Calculated properties

Calculations on Al3K2 in I4/mmm with PET-OMat-S (machine-learned potential) yield a unit cell volume (20 atoms) of 612.7 Å³.
Calculations on NiAuF6 in P-3 with PBEsol yield a volume of the conventional unit cell (Z = 3) of 310.1 Å³.
With PBEsol, we obtain for Ba3Mg2Cu2Bi4 in P-3m1 a cell volume V of 342.8 Å³ and a number of atoms in the cell of 11.
With r2SCAN, we obtain for NbOBrCl in C2 a unit cell volume (Z = 4) of 369.3 Å³.
Calculations on MnNi2Al in P4/mmm with r2SCAN yield a unit-cell volume of 48.00 Å³ and a number of formula units Z of 1.
Calculations on CuCoO2 in P63/mmc with r2SCAN yield a cell volume V of 78.16 Å³ and a number of atoms in the cell of 8.
With PBE, we obtain for NiCoRu2 in Pmmm a volume of the unit cell of 49.33 Å³ and a number of formula units Z of 1.
With PBEsol+D3, we obtain for In2CS in I-42d a unit cell volume of 326.9 Å³ and a number of formula units Z of 4.
Calculations on TlVSe2O8 in C2/m with r2SCAN yield a cell volume V (24 atoms) of 375.6 Å³ and a volume per atom of 15.65 Å³.
Calculations on RbCs3I4 in Im-3m with LDA yield a unit cell volume of 669.1 Å³ and a number of formula units Z of 2.
With PBE, we obtain for ZrVZn in P-62c a volume of the conventional unit cell of 312.8 Å³, a number of formula units Z of 6 and a volume per atom of 17.38 Å³.
Calculations on La4PdTl12 in Im-3m with r2SCAN yield a volume of the unit cell (Z = 2) of 943.2 Å³.
Calculations on HfZrTi2Al2 in P-6m2 with r2SCAN yield a volume of the conventional unit cell (12 atoms) of 219.8 Å³ and a volume per atom of 18.32 Å³.
With PBEsol, we obtain for CsMg2Zn2As3 in Pmmm a unit cell volume of 194.9 Å³, a number of atoms in the cell of 8 and a volume per atom of 24.36 Å³.
With HSE06, we obtain for AgCeGe in P63mc a unit-cell volume of 140.4 Å³ and a number of atoms in the cell of 6.
Calculations on PtSrN in P42/mmc with rev-vdW-DF2 yield a unit cell volume (Z = 2) of 112.3 Å³.